DFT-r2SCAN gives NaCuC2 (P4/mmm, No. 123) an electron mass m* in the basal (ab) plane of 0.50 m₀ and an electron effective mass along the c axis of 0.22 m₀.

r²SCAN with HSE06 band edges gives aluminum incorporated on the zinc sublattice (Al(Zn)) in ZnGa2GeN4 (I-42m, No. 121) (in equilibrium with the host's decomposition products) a formation energy with the Fermi level at midgap of -0.20 eV.

HSE06 + spin-orbit coupling gives conduction electrons in La3Au3Sb4 (I-43d, No. 220) a maximum power factor divided by relaxation time at 300 K of 10 ×10¹⁰ W/(m K² s), a maximum power factor divided by relaxation time at 600 K of 29 ×10¹⁰ W/(m K² s) and a maximum power factor divided by relaxation time at 900 K of 44 ×10¹⁰ W/(m K² s).

r²SCAN with HSE06's shift gives glassy SiO2-GeO2-MgO (33 mol% GeO2 and 17 mol% MgO, balance SiO2) (remark: a learned potential made the glass) a calculated Tauc gap energy ET of 5.135 eV and a refractive index (633 nm) of 1.569.

DFT-r2SCAN gives TbN (Fm-3m) an isotropic shear modulus of 129 GPa, an aggregate Young's modulus of 310 GPa, a Poisson coefficient ν in the isotropic approximation of 0.199, a stiffness matrix element C11 of 351 GPa, a stiffness matrix element C12 of 81.3 GPa and a stiffness matrix element C13 of 81.3 GPa.

DFT-r2SCAN gives Sc2InSi (P21/m, No. 11) a shear modulus of 47.4 GPa, an elastic modulus of 119 GPa, a Poisson's coefficient ν of 0.26, a calculated density of 4.56 g/cm³, an incompressibility K of 82.1 GPa and an AU of 0.98.

DFT-r2SCAN predicts that LaMnInS3 (Pnma, No. 62) has a Mn quadrupolar coupling constant CQ (absolute value) of 38.4 MHz, a highest NQR transition frequency for Mn of 10.7 MHz, an electric field gradient (EFG) Vzz at indium nuclei of -6.28 ×10²¹ V/m², an In quadrupolar asymmetry parameter ηQ of 0.04, an In quadrupolar coupling constant CQ (absolute value) of 117 MHz and a highest NQR transition frequency for In of 19.5 MHz.

vdW-DF2 gives Ag6AsPS6 (R3) a directionally averaged hole effective mass (harmonic mean) of 0.800 m₀.

DFT-r2SCAN gives RhAsS (P213, No. 198) a closest As–S contact distance of 2.29 Å and a closest Rh–S contact distance of 2.42 Å.

r²SCAN+rVV10 predicts that C5H4N2O5Pb(011) surface (P21/c, No. 14) (HO-terminated, with CN (out of C2H5ON2), CH5ON (out of C2H5ON2) and C beneath, from the bulk band edges) has a VBM depth below vacuum of 6.4 eV.

HSE03+SOC gives Lu2C (P-3m1, No. 164) a N(E) within ~0.2 eV of EF of 0.510 states/eV per atom and a mean carrier speed at the Fermi energy of 2.604 10⁵ m/s.

DFT-r2SCAN gives Sr2Cu12Zn5 (R-3m) a density of states at the Fermi level of 0.38 per eV per atom.

r²SCAN+rVV10 gives Rb2SnAs2 (Ibam, No. 72) (temperature: 300 K) a 100 × F_cubic/F_harmonic at classical thermal displacements of 22, a percentage of the inverse lifetime of heat-carrying phonons due to four-phonon collisions of 15 and a Wigner coherence term as a percentage of total κL of 12.

DFT-PBEsol predicts that Zr4NiGa (P4/mcc) (at 9 GPa) has an average volume per atom of 18 Å³ per atom.

r²SCAN+rVV10 gives the Bi3Se4(0001)/IrO2(110) interface a work of interfacial separation of 1.66 J/m², a minimum distance across the interface d_min of 2.13 Å and a contact potential difference Φ(film) − Φ(substrate) of -1.17 eV.

r²SCAN+rVV10 predicts that CsSm2Ag3Te5 (Cmcm, No. 63) has an n-type DOS effective mass of 0.68 m₀, a CB effective density of states at 300 K of 1.4e+19 cm⁻³, an energy offset of the second conduction band from the first of 0.00 eV, a mh* of 0.38 m₀, a hole DOS effective mass of 0.48 m₀ and a VB effective density of states at 300 K of 8.4e+18 cm⁻³.

DFT-r2SCAN gives Na2Hf9N12 (C2/m, No. 12) an E_surf for the lowest-energy termination of the most easily formed face of 0.59 J/m².

r²SCAN+rVV10 predicts that C2/m Ni3Sn4(100) on Pnma Sb2S3(101) (remark: this method failed a lab check: work of separation) has a work of interfacial separation of 1.68 J/m².

CAM-B3LYP predicts that RbSrH2F (P4/mmm, No. 123) has a calculated Eg^dir of 6.811 eV, a Hill-averaged shear modulus GH of 16.95 GPa, a Young's modulus (Voigt–Reuss–Hill average) of 41.83 GPa, a stiffness matrix element C11 of 47.53 GPa, a stiffness matrix element C12 of 6.10 GPa and a stiffness matrix element C13 of 11.62 GPa.

HSE06 + spin-orbit coupling gives conduction electrons in monticellite (calcium magnesium orthosilicate) (Pnma, No. 62) a Seebeck coefficient at 300 K and a carrier concentration of 1e+18 cm⁻³ of -393 μV/K, a Seebeck coefficient at 300 K and a carrier concentration of 1e+19 cm⁻³ of -203 μV/K and a Seebeck coefficient at 300 K and a carrier concentration of 1e+20 cm⁻³ of -63 μV/K.

HSE06 + spin-orbit coupling gives conduction electrons in Ca6GaN5 (P63/mcm, No. 193) a maximum power factor divided by relaxation time at 300 K of 2.5 ×10¹⁰ W/(m K² s), a maximum power factor divided by relaxation time at 600 K of 7.0 ×10¹⁰ W/(m K² s) and a maximum power factor divided by relaxation time at 900 K of 13 ×10¹⁰ W/(m K² s).

r²SCAN and HSE06 predicts that Li2CoGeS4 (Pc, No. 7) has an elastic constant C44 of 23.9 GPa, an elastic constant C55 of 22.1 GPa, an elastic constant C66 of 16.8 GPa, an elastic constant C15 of 0.0 GPa, an elastic constant C25 of -0.2 GPa and an elastic constant C35 of 0.9 GPa.

MACE-MPA-0 (machine-learned potential) predicts that A15 Cr3Pt has a lowest Γ-point phonon frequency excluding acoustic modes (imaginary reported as negative) of 60.03 cm⁻¹.

r²SCAN + spin-orbit coupling gives electrons in ErAgPb (P-62m) (remark: The undoped crystal's own electrons and holes change the coefficient by 10 μV/K or more up to 10²⁰ per cm³ at 300 K, up to 10²¹ at 600 K and up to 10²¹ at 900 K, and the second set's often at heavier doping and lower temperature too. Those values hang on the overlap, and on giving electrons and holes the same relaxation time. r2SCAN can close a real gap. In the DFT code and without spin-orbit coupling, HSE06 gives these bands no gap) a maximum power factor divided by relaxation time at 300 K of 0.89 ×10¹⁰ W/(m K² s), a maximum power factor divided by relaxation time at 600 K of 2.3 ×10¹⁰ W/(m K² s) and a maximum power factor divided by relaxation time at 900 K of 3.9 ×10¹⁰ W/(m K² s).